At the DFT (r2SCAN) level, monoclinic Li3In2Se4F in No. 4 shows a unit cell volume (40 atoms) of 928.0 Å³.
According to DFT (PBE), Tl11InI8 in P4 has a unit-cell volume of 873.6 Å³, a number of atoms in the cell of 20 and a volume per atom of 43.68 Å³.
According to DFT (r2SCAN), orthorhombic Mg3IrCu in No. 63 has a volume of the conventional unit cell of 324.6 Å³ and a number of atoms in the cell of 20.
At the BEEF-vdW level, MgAu2SiSe4 in I-42m shows a unit-cell volume (16 atoms) of 418.2 Å³.
According to DFT (LDA), α-Ti in P63/mmc has a volume of the conventional unit cell (2 atoms) of 32.38 Å³.
At the DFT (PBEsol) level, triclinic Ti7AlO12 in No. 1 (remark: doubtful) shows a volume of the unit cell of 194.8 Å³ and a number of atoms in the cell of 20.
At the DFT (PBEsol) level, monoclinic Hf2Nb2CN3 in No. 6 shows a volume of the conventional unit cell (8 atoms) of 88.94 Å³.
According to r²SCAN+rVV10, monoclinic PbSn3O4 in No. 8 has a cell volume of 285.0 Å³ and a number of formula units Z of 2.
At the DFT (PBE) level, cubic TiS2 in No. 227 shows a unit cell volume (48 atoms) of 946.8 Å³ and a volume per atom of 19.73 Å³.
According to r²SCAN+rVV10, orthorhombic YAuF6 in No. 33 has a cell volume V of 474.9 Å³ and a number of atoms in the cell of 32.
At the EAM (force field) level, Mg2Co in P6222 (remark: doubtful: it relaxed to a cell whose proportions differ from the given one's by over 8%) shows a conventional cell volume of 344.3 Å³ and a number of formula units Z of 6.
According to GFN1-xTB (tight binding), trigonal ordered MoS0.75SeTe0.25 in No. 156 (remark: doubtful: it relaxed to a cell whose proportions differ from the given one's by over 8%) has a cell volume V (12 atoms) of 230.0 Å³.
According to PET-OMAD-S (machine-learned potential), zinc-blende GaN in F-43m has a unit cell volume of 91.07 Å³, a number of formula units Z of 4 and a volume per atom of 11.38 Å³.
According to SCAN, cubic ScTa2 in No. 227 has a unit cell volume (24 atoms) of 481.4 Å³.
At the MACE-MPA-0 (machine-learned potential) level, rhombohedral Rb2KCu3Bi2 in No. 166 shows a cell volume (hexagonal axes) of 780.9 Å³ and a number of formula units Z of 3.
According to rVV10, monoclinic ZrTiS6 in No. 6 has a volume of the unit cell of 162.4 Å³ and a number of formula units Z of 1.